compound; symmetry; case; method; maximum phase-matched d_eff at 1064 nm [pm/V]; d_eff²/n³ for phase-matched SHG at 1064 nm [pm²/V²]; powder SHG coefficient at 1064 nm [pm/V]; maximum second-order NLO coefficient d with the second harmonic co-polarized with the 1064 nm pump [pm/V]
hexagonal F₆PbTh; P-6m2; wavelength: 1064; at 1064 nm, r2SCAN carried to HSE06's gap by Miller's rule; 0.43; 0.04; 1.04; 1.51
GaSbO4; P-421m; wavelength: 1064; at 1064 nm, r2SCAN carried to HSE06's gap by Miller's rule; 0.37; 0.018; 0.31; 0.43